DFT results

Formula; Symmetry; Method; Remark; Result
La3ZnCl3; Pm-3m; r²SCAN+rVV10; -; "unit cell volume 208.4 Å³; number of atoms in the cell 7"
Cr4GaTe4Se4; F-43m; MS1; doubtful: the run may have ended in a false, metastable or unconverged electronic or spin state; unit cell volume (52 atoms) 1127 Å³
NaAlSiS4; I-4; r²SCAN; -; "unit cell volume 328.7 Å³; number of atoms in the cell 14; volume per atom 23.48 Å³"
CsLaTe2; P63/mmc; GGA-PBE; -; unit cell volume (8 atoms) 352.4 Å³
La2AuCu; Pmc21; GGA-PBEsol; -; "unit cell volume (Z = 2) 201.6 Å³; volume per atom 25.20 Å³"
NiZrGeAs; P4/nmm; r²SCAN; -; "unit cell volume 128.7 Å³; number of atoms in the cell 8"
CeNi; Cmcm; optB86b-vdW; -; "unit cell volume 158.1 Å³; number of atoms in the cell 8"
AgCu8; I4/mmm; PET-OMAD-S (machine-learned potential); -; "unit cell volume (18 atoms) 215.3 Å³; volume per atom 11.96 Å³"
Ba3Ga3SbSi2O14; P321; HSE; -; "unit cell volume 325.9 Å³; number of formula units Z 1; volume per atom 14.17 Å³"
KSbSeS; P21/m; vdW-DF3-opt2; -; "unit cell volume (Z = 2) 231.0 Å³; volume per atom 28.88 Å³"
YLuO3; P3m1; AM05; -; unit cell volume (Z = 1) 63.51 Å³
Cr2Ir2CoNi; Pm; r²SCAN; -; unit cell volume (6 atoms) 71.58 Å³
SrHI3O9; P21/c; HSEsol; -; unit cell volume (Z = 4) 806.4 Å³
NaCaCdBi; F-43m; HSE; -; "unit cell volume (Z = 4) 461.1 Å³; volume per atom 28.82 Å³"
Ti2Cu2GeSiAs2; P-4m2; r²SCAN; -; "unit cell volume (8 atoms) 118.8 Å³; volume per atom 14.85 Å³"
ErS2; Pnma; r²SCAN; -; "unit cell volume 246.0 Å³; number of formula units Z 4"